Compound	Space group	Theory	Result
CaNiVO(PO4)2	Pnma	r²SCAN+U	m_e* along b 4.0 m0
Zn2Ti3O8	P6_3mc	DFT-r2SCAN	ab-plane effective electron mass 1.9 m0
Rb3Sc(AsO4)2	P-3m1	DFT-r2SCAN	ab-plane effective electron mass 0.54 m0; electron effective mass along c 1.2 m0
C5H10	P2_1/c	r²SCAN+rVV10	electron effective mass along a direction 10° from [100] 0.94 m0; electron effective mass along a direction 10° from the reciprocal axis c* 1.3 m0; m_e* along b 1.8 m0
SrTaO2N	Ama2	DFT-r2SCAN	electron effective mass along c 0.39 m0; m_e* along b 0.41 m0; conduction-band effective mass along a 1.3 m0
Rb3ScTa2O8	P-3m1	DFT-r2SCAN	ab-plane effective electron mass 0.99 m0; electron effective mass along c 4.2 m0
KYO2	P6_3/mmc	DFT-r2SCAN	ab-plane effective electron mass 0.80 m0; electron effective mass along c 0.76 m0
BaVMo2O8	P-3m1	r²SCAN+U	ab-plane effective electron mass 2.4 m0; electron effective mass along c 2.4 m0
BaTaH7	P21	DFT-r2SCAN	m_e* along b 0.72 m0; conduction-band effective mass 7° off the bc-plane normal 1.1 m0; electron mass 7° off the c-axis 1.8 m0
TeSe2	P2	r²SCAN+rVV10	conduction-band effective mass 19° off the bc-plane normal 0.14 m0; m_e* along b 0.24 m0; electron mass 19° off the c-axis 0.28 m0
CaAg3Cl6	P-1	r²SCAN+rVV10	m_e* (14° from [10−1]) 6.6 m0; m_e* (11° from [111]) 7.2 m0
Cs4OI2	I4/mmm	r²SCAN+rVV10	ab-plane effective electron mass 0.35 m0; electron effective mass along c 0.46 m0
RbNb2PS10	Pc	DFT-r2SCAN	electron effective mass along a direction 5° from the reciprocal axis c* 6.0 m0; electron effective mass along a direction 5° from [100] 6.5 m0; m_e* along b 15 m0
PbHg2TeO6	R-3	DFT-r2SCAN	ab-plane effective electron mass 0.39 m0; electron effective mass along c 0.88 m0
CsTmS2	R-3m	r²SCAN+rVV10	ab-plane effective electron mass 0.42 m0; electron effective mass along c 0.54 m0
YIn4Br7	C2/m	r²SCAN+rVV10	m_e* along b 0.49 m0; electron mass 2° off the c-axis 0.84 m0; conduction-band effective mass 2° off the bc-plane normal 2.6 m0
MgBeSn2P4	I-4	DFT-r2SCAN	ab-plane effective electron mass 0.25 m0; electron effective mass along c 0.53 m0
BaVO3(IO3)	P1	DFT-r2SCAN	conduction-band effective mass 5° off the ac-plane normal 1.3 m0; electron effective mass along a direction 15° from [100] 3.8 m0; electron effective mass along a direction 15° from the reciprocal axis c* 36 m0
NH4K5Zn4Sn5S17	I-4m2	r²SCAN+rVV10	ab-plane effective electron mass 0.36 m0; electron effective mass along c 0.38 m0
Tl2TeO3	P2_1/c	r²SCAN+rVV10	m_e* along b 0.78 m0; electron effective mass along a direction 4° from the reciprocal axis c* 0.92 m0; electron effective mass along a direction 4° from [100] 2.7 m0
BaSiF6	R-3m	DFT-r2SCAN	ab-plane effective electron mass 0.50 m0; electron effective mass along c 0.53 m0
Li2FeF6	P4_2/mnm	r²SCAN+U	electron effective mass along c 22 m0
Tl2SnAs2O6	P-3m1	r²SCAN+rVV10	ab-plane effective electron mass 1.0 m0; electron effective mass along c 0.44 m0
Y6OsI10	P-1	r²SCAN+rVV10	m_e* (14° from [10−1]) 5.3 m0; m_e* (28° from [101]) 7.5 m0; conduction-band effective mass 5° off the ac-plane normal 19 m0
Cs2SrV3F12	C2/m	r²SCAN+U	electron effective mass along a direction 17° from the reciprocal axis c* 3.0 m0; m_e* along b 10 m0
RbNaFe2Cl8	C2/m	r²SCAN+U+rVV10	conduction-band effective mass 14° off the bc-plane normal 47 m0
Cs2ZnP2Se6	P-1	r²SCAN+rVV10	conduction-band effective mass 29° off the ac-plane normal 0.51 m0; conduction-band effective mass 31° off the bc-plane normal 0.84 m0; m_e* (8° from [11−1]) 1.5 m0
Mg2PdF8	C2/m	DFT-r2SCAN	electron effective mass along a direction 5° from [100] 3.5 m0; m_e* along b 6.2 m0; electron effective mass along a direction 5° from the reciprocal axis c* 17 m0
Rb2K3TlF6	C2/m	DFT-r2SCAN	m_e* along b 0.36 m0
La2H2ICl3	P3m1	r²SCAN+rVV10	ab-plane effective electron mass 3.2 m0
Np2O3Cl4	P-1	r²SCAN+rVV10	electron effective mass along a direction 19° from [100] 2.9 m0; m_e* (6° from [110]) 3.7 m0
RuS2	Pnnm	DFT-r2SCAN	electron effective mass along c 0.38 m0; conduction-band effective mass along a 0.39 m0; m_e* along b 1.4 m0